DFT results

| Formula | Space group | Case | Functional | Remark | κph ∥ c at 300 K [W m-1 K-1] | experimental value |
|---|---|---|---|---|---|---|
| rhombohedral CdI2 | No. 166 | - | PBE+D3(BJ) | doubtful | 0.468 | - |
| delafossite CuAlO2 | R-3m | -3% biaxial strain in the (0001) plane | PBEsol | doubtful | 90.16 | unstrained CuAlO2 (delafossite, R-3m): thermal conductivity = 3.5 W/(m K) (298 K, bulk material) |